Sn2AlGaSr3 (No. 44) was studied in DFT (r2SCAN), where its Ga-site V_zz equals -4.39 ×10²¹ V/m², its Ga quadrupolar asymmetry parameter η_Q equals 0.11, its Ga NQCC (absolute value) equals 18.1 MHz, its highest Ga NQR frequency equals 9.09 MHz, its Al-site V_zz equals -1.34 ×10²¹ V/m² and its Al quadrupolar asymmetry parameter η_Q equals 0.26. Within DFT (r2SCAN), proustite (Ag3AsS3) is found to have an Ag-site V_zz of -15.3 ×10²¹ V/m², an Ag quadrupolar asymmetry parameter η_Q of 0.66, an As-site V_zz of -17.1 ×10²¹ V/m², an As quadrupolar asymmetry parameter η_Q of 0.00, an As NQCC (absolute value) of 128 MHz and a highest As NQR frequency of 64.2 MHz. Within DFT (r2SCAN), CeScS3 (Cmcm) is found to have a Sc-site V_zz of -1.78 ×10²¹ V/m², a Sc quadrupolar asymmetry parameter η_Q of 0.41, a Sc NQCC (absolute value) of 9.49 MHz and a highest Sc NQR frequency of 2.00 MHz. BiBa6S2I3 (No. 12) was studied in r²SCAN+rVV10, where its Bi-site V_zz equals 7.43 ×10²¹ V/m², its Bi quadrupolar asymmetry parameter η_Q equals 0.05, its Bi NQCC (absolute value) equals 75.8 MHz, its highest Bi NQR frequency equals 12.6 MHz, its S-site V_zz equals 0.92 ×10²¹ V/m² and its S quadrupolar asymmetry parameter η_Q equals 0.14. ScCoKBr6 (No. 5) was studied in r²SCAN+U+rVV10, where its K-site V_zz equals -0.73 ×10²¹ V/m², its K quadrupolar asymmetry parameter η_Q equals 0.02, its K NQCC (absolute value) equals 1.07 MHz, its highest K NQR frequency equals 0.533 MHz, its Co-site V_zz equals 7.68 ×10²¹ V/m² and its Co quadrupolar asymmetry parameter η_Q equals 0.21. Within DFT (r2SCAN), BaIr2Sb2 (P21/m) is found to have a Ba-site V_zz of 2.71 ×10²¹ V/m², a Ba quadrupolar asymmetry parameter η_Q of 0.98, a Ba NQCC (absolute value) of 15.5 MHz and a highest Ba NQR frequency of 8.90 MHz. Within r²SCAN+rVV10, C12H14N2NiO8 (P-1) is found to have a Ni-site V_zz of 4.48 ×10²¹ V/m², a Ni quadrupolar asymmetry parameter η_Q of 0.42, a Ni NQCC (absolute value) of 17.6 MHz and a highest Ni NQR frequency of 9.03 MHz. Sn3FeHf5 (No. 193) was studied in DFT (r2SCAN), where its Fe-site V_zz equals -3.47 ×10²¹ V/m², its Fe quadrupolar asymmetry parameter η_Q equals 0.00, its Sn-site V_zz equals -9.50 ×10²¹ V/m² and its Sn quadrupolar asymmetry parameter η_Q equals 0.69. Within DFT (r2SCAN), Zn4Cu2Mg (No. 139) is found to have a Mg-site V_zz of -0.10 ×10²¹ V/m², a Mg quadrupolar asymmetry parameter η_Q of 0.00, a Mg NQCC (absolute value) of 0.501 MHz, a highest Mg NQR frequency of 0.150 MHz, a Cu-site V_zz of -3.67 ×10²¹ V/m² and a Cu quadrupolar asymmetry parameter η_Q of 0.00. Within DFT (r2SCAN), ScYN2 (No. 166) is found to have a N-site V_zz of -0.069 ×10²¹ V/m², a N quadrupolar asymmetry parameter η_Q of 0.00, a N NQCC (absolute value) of 0.034 MHz and a highest N NQR frequency of 0.026 MHz. Within DFT (r2SCAN), VMo4Si3 (I4/mcm) is found to have a V-site V_zz of -0.89 ×10²¹ V/m², a V quadrupolar asymmetry parameter η_Q of 0.00, a V NQCC (absolute value) of 1.12 MHz, a highest V NQR frequency of 0.241 MHz, a Mo-site V_zz of -3.36 ×10²¹ V/m² and a Mo quadrupolar asymmetry parameter η_Q of 0.82. Within DFT (r2SCAN), V3Sr5O12Cl (No. 176) is found to have a V-site V_zz of -2.82 ×10²¹ V/m², a V quadrupolar asymmetry parameter η_Q of 0.01, a V NQCC (absolute value) of 3.55 MHz, a highest V NQR frequency of 0.760 MHz, a Cl-site V_zz of 2.48 ×10²¹ V/m² and a Cl quadrupolar asymmetry parameter η_Q of 0.00. Within r²SCAN+rVV10, PdRbHBr6 (No. 2) is found to have a Rb-site V_zz of -2.07 ×10²¹ V/m², a Rb quadrupolar asymmetry parameter η_Q of 0.41, a Rb NQCC (absolute value) of 6.70 MHz, a highest Rb NQR frequency of 3.44 MHz, a H-site V_zz of 0.47 ×10²¹ V/m² and a H quadrupolar asymmetry parameter η_Q of 0.28. V2MnNa2S6 (No. 12) was studied in DFT (r2SCAN), where its Na-site V_zz equals -0.60 ×10²¹ V/m², its Na quadrupolar asymmetry parameter η_Q equals 0.34, its Na NQCC (absolute value) equals 1.51 MHz, its highest Na NQR frequency equals 0.770 MHz, its Mn-site V_zz equals 2.88 ×10²¹ V/m² and its Mn quadrupolar asymmetry parameter η_Q equals 0.59. Within r²SCAN+rVV10, CePbLi2Br8 (No. 2) is found to have a Li-site V_zz of 0.073 ×10²¹ V/m², a Li quadrupolar asymmetry parameter η_Q of 0.68, a Li NQCC (absolute value) of 0.071 MHz, a highest Li NQR frequency of 0.038 MHz, a Pb-site V_zz of -16.9 ×10²¹ V/m² and a Pb quadrupolar asymmetry parameter η_Q of 0.77. Within DFT (r2SCAN), Pt8Ni2Fe (No. 12) is found to have a Fe-site V_zz of 1.12 ×10²¹ V/m², a Fe quadrupolar asymmetry parameter η_Q of 0.86, a Ni-site V_zz of 3.94 ×10²¹ V/m², a Ni quadrupolar asymmetry parameter η_Q of 0.97, a Ni NQCC (absolute value) of 15.4 MHz and a highest Ni NQR frequency of 8.84 MHz.